Computed values

Task: estimate the r2SCAN meta-GGA result for Ni12CuGa3 (space group P4/mmm).
Answer: magnetisation 0.33 T and spin polarisation at Fermi level -59 %

Task: estimate the r2SCAN meta-GGA result for Tl2PbCu(NO2)6 (space group Fmmm).
Answer: magnetisation 0.038 T

Task: estimate the r2SCAN meta-GGA result for Ni4As3SeS4 (space group R3).
Answer: magnetisation 0.060 T and spin polarisation at Fermi level -32 %

Q: What does r2SCAN+U give for Ca2MgPuO6 (space group P21/c)?
A: The magnetisation is 0.18 T.

Task: estimate the r2SCAN meta-GGA result for Ni5Sn (space group Cmmm).
Answer: magnetisation 0.34 T and spin polarisation at Fermi level -61 %

Task: estimate the r2SCAN+U result for Ba2Ti2F11 (space group P3221).
Answer: magnetisation 0.053 T

Q: What does r2SCAN meta-GGA give for B2 FeCo (space group Pm-3m)?
A: The magnetisation is 2.46 T and the spin polarisation at Fermi level is -18 %.
Experiment gives FeCo (Pm-3m) a saturation magnetisation of 2.433 T (wairauite).

Task: estimate the r2SCAN meta-GGA result for Y2Fe3Ni (space group R-3m).
Answer: magnetisation 0.74 T and spin polarisation at Fermi level -52 %

Task: estimate the r2SCAN meta-GGA result for Fe2Pt8Cu (space group C2/m).
Answer: magnetisation 0.66 T and spin polarisation at Fermi level -25 %

Task: estimate the r2SCAN meta-GGA result for VNi12Al3 (space group P4/mmm).
Answer: magnetisation 0.12 T and spin polarisation at Fermi level -66 %

Task: estimate the r2SCAN meta-GGA result for FePtCu (space group P21/m).
Answer: magnetisation 1.00 T and spin polarisation at Fermi level -37 %

Q: What does r2SCAN+rVV10 give for Ba3SiF (space group C2/m)?
A: The magnetisation is 0.060 T and the spin polarisation at Fermi level is 73 %.